Computed values

Q: What does r2SCAN+rVV10 with HSE06 band edges give for a P-on-Si substitution in ordered MgSn0.5Si0.5As2 [I-4] (defect formation energy minimized over growth conditions)?
A: The defect formation energy at mid-gap is 1.25 eV.

Task: estimate the r2SCAN with HSE06 band edges result for a Pd-on-Ba antisite defect in barium dysprosium palladium oxide BaDy2PdO5 [P4/mbm] (defect formation energy minimized over growth conditions).
Answer: defect formation energy at mid-gap 2.14 eV

Task: estimate the r2SCAN+rVV10 with HSE06 band edges result for a Mg-on-Cu substitution in sulvanite-type Cu3VTe4 (defect formation energy minimized over growth conditions) (remark: further charges may be stable).
Answer: defect formation energy at mid-gap 1.20 eV

Task: estimate the r2SCAN+rVV10 with HSE06 band edges result for an Al-on-Zr substitution in ordered ZrSe0.5S1.5 [C2/m] (4i, frac. coords. 0.25 0 0.12, growth conditions minimizing the defect's E_form) (remark: further charges may be stable).
Answer: defect formation energy at mid-gap 1.09 eV

Q: What does r2SCAN+rVV10 with HSE06 band edges give for a C vacancy defect in C4H2Cl2N4O2 [C2/c] (Wyckoff position 8f (0.11, 0.43, 0.12), chemical potentials set by the host's decomposition products)?
A: The defect formation energy at mid-gap is 0.90 eV.

Q: What does r2SCAN with HSE06 band edges give for N on O's site in Mg2Mo3O8 [P63mc] (site 2b at 1/3 2/3 0.82, in the growth that favours it most)?
A: The defect formation energy at mid-gap is 1.44 eV.

Task: estimate the r2SCAN with HSE06 band edges result for an Al-on-Zn substitution in ordered Mg0.25Zn0.75S [P-43m] (defect formation energy minimized over growth conditions).
Answer: defect formation energy at mid-gap -0.43 eV

Q: What does r2SCAN+rVV10 with HSE06 band edges give for S on Cl's site in RbCdCl3 [Pnma] (site 4c at 0.47 0.25 0.1, in the growth that favours it most)?
A: The defect formation energy at mid-gap is 0.83 eV.

Task: estimate the r2SCAN+rVV10 with HSE06 band edges result for Li on Mg's site in MgHgSe2 [P-4m2] (in the growth that favours it most).
Answer: defect formation energy at mid-gap 0.40 eV

Task: estimate the r2SCAN with HSE06 band edges result for O vacancy in Ba2Si3O8 [P21] (site 2a at 0.5 0.36 0.71, in the growth that favours it most) (remark: further charges may be stable).
Answer: defect formation energy at mid-gap 0.85 eV

Task: estimate the r2SCAN with HSE06 band edges result for In on Cd's site in Cu2CdSiTeSe3 [Cm] (in the growth that favours it most).
Answer: defect formation energy at mid-gap 0.55 eV

Task: estimate the r2SCAN with HSE06 band edges result for interstitial Lu in lutetium niobium oxide LuNbO4 [P2/c] (defect formation energy minimized over growth conditions).
Answer: defect formation energy at mid-gap 1.81 eV

Q: What does r2SCAN+rVV10 with HSE06 band edges give for interstitial Te in ordered SnTe0.5S1.5 [C2/m] (defect formation energy minimized over growth conditions) (remark: further charges may be stable)?
A: The defect formation energy at mid-gap is 1.24 eV.

Q: What does r2SCAN+rVV10 with HSE06 band edges give for an O-on-As substitution in CdIn4As4S [R3m] (Wyckoff site 3a, (x, y, z) = (0, 0, 0.95), atomic chemical potentials minimizing the defect formation energy)?
A: The defect formation energy at mid-gap is 1.19 eV.

Q: What does r2SCAN+rVV10 with HSE06 band edges give for a Tm-on-In substitution in CuPt-ordered InAs0.5P0.5 (Wyckoff site 3a, (x, y, z) = (0, 0, 0.5), atomic chemical potentials minimizing the defect formation energy)?
A: The defect formation energy at mid-gap is 1.65 eV.

Task: estimate the r2SCAN with HSE06 band edges result for a C-on-As substitution in pyrite-type PtAs2 (defect formation energy minimized over growth conditions).
Answer: defect formation energy at mid-gap 3.40 eV

Q: What does r2SCAN with HSE06 band edges give for an Al vacancy defect in chalcopyrite Ga0.5Al0.5N (defect formation energy minimized over growth conditions)?
A: The defect formation energy at mid-gap is 7.57 eV.

Q: What does r2SCAN+rVV10 with HSE06 band edges give for a Cr-on-Mo substitution in bulk Janus 3R-MoSeS (defect formation energy minimized over growth conditions)?
A: The defect formation energy at mid-gap is 0.93 eV.

Task: estimate the r2SCAN with HSE06 band edges result for a N-on-O substitution in CaGeO3 [P-1] (2i, frac. coords. 0.2 0.98 0.38, growth conditions minimizing the defect's E_form) (remark: further charges may be stable).
Answer: defect formation energy at mid-gap 2.45 eV

Q: What does r2SCAN+rVV10 with HSE06 band edges give for a Ni-on-Mg substitution in SrCaMgSbAs [Cmc21] (defect formation energy minimized over growth conditions)?
A: The defect formation energy at mid-gap is 1.30 eV.

Task: estimate the r2SCAN with HSE06 band edges result for a P vacancy defect in Ag3Sn2Si3P6 [I-43m] (defect formation energy minimized over growth conditions).
Answer: defect formation energy at mid-gap 1.30 eV

Q: What does r2SCAN with HSE06 band edges give for Bi vacancy in Ba2BiTaO6 [C2/m] (in the growth that favours it most) (remark: The perfect crystal gains by a distortion that a defect or a carrier set off in another calculation, so it is probably unstable at 0 K, and these numbers are for the undistorted form)?
A: The defect formation energy at mid-gap is -1.90 eV.

Task: estimate the r2SCAN with HSE06 band edges result for a Cl-on-O substitution in Ba2P2TeO9 [P-1] (2i, frac. coords. 0.04 0.71 0.35, growth conditions minimizing the defect's E_form) (remark: further charges may be stable).
Answer: defect formation energy at mid-gap 2.03 eV

Task: estimate the r2SCAN with HSE06 band edges result for a S-on-N substitution in pyrite PtN2 (in equilibrium with the competing phases the host would decompose into) (remark: further charges may be stable).
Answer: defect formation energy at mid-gap 2.14 eV